Simulation summary

With DFT (r2SCAN), we obtain for Y2Cu4ZnSi3 [P-4m2] a CIE 1976 lightness of 72, a CIE 1976 a* coordinate of 6, a CIELAB b* of 0.00 and a chroma in the CIE L*a*b* colour space of 6.